Computed values

At the DFT-r2SCAN level, NbCr2GaC2 in P63/mmc shows a modulus of rigidity of 112 GPa and an E of 278 GPa. According to DFT-r2SCAN, orthorhombic B2BeSi2 in Pnma has a modulus of rigidity of 145 GPa and an E of 329 GPa.